Computed values

In2BiSe [P4/mmm]; HISS; unit cell volume (Z = 1) 109.7 Å³
CGe3Si3Sn [Cm, No. 8]; PBEsol; cell volume V (16 atoms) 311.0 Å³
AuBr [P42/ncm]; PBE+D3(BJ); cell volume 218.5 Å³; number of atoms in the cell 8
CrN5Nb3Ti [Imm2, No. 44]; r2SCAN; volume of the conventional unit cell (20 atoms) 204.0 Å³
La3RuAu [Pnma]; r2SCAN; volume of the unit cell 579.4 Å³; number of atoms in the cell 20
MgO2Zn [Pmn21, No. 31]; MACE-MPA-0 (machine-learned potential); cell volume V 98.05 Å³; number of formula units Z 2
cubic perovskite CaCsF3; PBE+D3 (remark: doubtful); volume of the unit cell (5 atoms) 94.35 Å³; volume per atom 18.87 Å³
Co4TiW [F-43m, No. 216]; PBE; conventional cell volume 289.9 Å³; number of formula units Z 4
MoGe2 [P6222]; r2SCAN; volume of the unit cell 135.3 Å³; number of formula units Z 3; volume per atom 15.03 Å³
CuSbTe2 [R3m, No. 160]; HSE06; conventional cell volume (hexagonal axes) 349.0 Å³; number of atoms in the cell 12
As2Mn2Sr [P-3m1, No. 164]; HSEsol; volume of the conventional unit cell (Z = 1) 115.5 Å³; volume per atom 23.09 Å³
CdCuO3Zn [P-3m1, No. 164]; SevenNet-l3i5 (machine-learned potential); unit cell volume 132.8 Å³; number of atoms in the cell 12
GaLaOSi [R3m, No. 160]; r2SCAN+rVV10; unit cell volume (hexagonal axes) 241.8 Å³; number of formula units Z 3
TaCo [Cmcm]; HSE06; unit cell volume 111.7 Å³; number of atoms in the cell 8
Ag3GeF7 [R3m]; r2SCAN; unit cell volume (hexagonal axes, Z = 3) 430.0 Å³
Cd3SeTe2 [Cmc21, No. 36]; r2SCAN; conventional cell volume (24 atoms) 792.1 Å³